DFT results

crystal	symmetry	system	theory	vacuum work function [eV]
HfTa4Ir5	P4/mmm, #123	(110)-oriented surface, 8.1 Å film	HSEsol	4.55